Pt4SbTe3 in Pm | r2SCAN+rVV10 | volume of the conventional unit cell: 181.6 Å³ | number of atoms in the cell: 8 | volume per atom: 22.70 Å³
orthorhombic GaSi in C222_1, no. 20 | r2SCAN | volume of the conventional unit cell: 1284 Å³ | number of formula units Z: 32 | volume per atom: 20.06 Å³
monoclinic Cs2TiF2Br4 in C2/m, no. 12 | vdW-DF-cx | volume of the conventional unit cell (18 atoms): 550.1 Å³
orthorhombic Cu2ZrF8 in I222, no. 23 | r2SCAN | volume of the conventional unit cell: 277.2 Å³ | number of formula units Z: 2
tetragonal BaCrNiAs2 in I-4m2, no. 119 | SevenNet-0 (machine-learned potential) (remark: doubtful: it relaxed to a cell whose proportions differ from the given one's by over 8%) | volume of the conventional unit cell (Z = 2): 211.3 Å³
MnHgSSe in P3m1 | SevenNet-0 (machine-learned potential) | volume of the conventional unit cell (Z = 1): 106.9 Å³
orthorhombic Pt2Sb in Cmc2_1, no. 36 | r2SCAN | volume of the conventional unit cell: 220.8 Å³ | number of atoms in the cell: 12 | volume per atom: 18.40 Å³
rhombohedral Gd12Al16Si3O48 in R3, no. 146 | r2SCAN | volume of the conventional unit cell (hexagonal axes): 2664 Å³ | number of formula units Z: 3
Rb2TeF4Br2 in I4/mmm | HSE06 | volume of the conventional unit cell: 517.3 Å³ | number of atoms in the cell: 18
cubic AgTi7 in Fm-3m, no. 225 | MACE-MPA-0 (machine-learned potential) | volume of the conventional unit cell: 546.6 Å³ | number of formula units Z: 4 | volume per atom: 17.08 Å³
monoclinic BaSrSi2O6 in C2/c, no. 15 | r2SCAN | volume of the conventional unit cell (40 atoms): 576.4 Å³
Na2C2O4 in Immm | HSE06 | volume of the conventional unit cell (16 atoms): 197.1 Å³ | volume per atom: 12.32 Å³